Computed values

crystal & space group & functional & remark & hole mass (harmonic mean over directions) [m_e] \\
\hline
PbGeI4 & C2/m & rVV10 & - & 0.887 \\
C14H8Te2 & P21/c, No. 14 & rVV10 & doubtful: two programs disagree under rVV10 & 1.732 \\
CuH4WNS4 & I-4, No. 82 & r²SCAN+D3(BJ) & doubtful & 2.965 \\
C11H13ClN2O & P-1, No. 2 & r²SCAN+D3(BJ) & doubtful & 5.292 \\